Compound & Space group & Theory & Remark & Formation energy referenced to the Fmmm phases of Nb$_2$Au and V$_2$Au [meV/atom] \\
\hline
Au2 Nb1 V3 & Amm2, orthorhombic & LDA & doubtful: it includes the strain energy of another functional's geometry & 17.08 \\